* C14H24Cl2N4O10 (P-1): r²SCAN+rVV10 electron effective mass along a direction 2° from [100] 4.7 m_e, effective electron mass along a direction 10° from [010] 49 m_e
* InSb2S4Cl (C2/m), Sb_In defect: r²SCAN+rVV10 with HSE06 band edges (remark: further charges may be stable) FWHM at 300 K of the luminescence from electron capture by a centre of charge +2 0.45 eV
* Zn2CoZr (Cmcm): r²SCAN magnetic transition temperature (MFA) 247 K, maximum magnon velocity 44 km/s
* ordered Mg0.5Cd0.5Se (P3m1), v_Se defect, on the 1a site, fractional coordinates 0, 0, 0.63: DD-RSH-CAM charge-state transition level (2+/0) referenced to the VBM 1.72 eV, charge-state transition level (2+/0) under the CBM 1.37 eV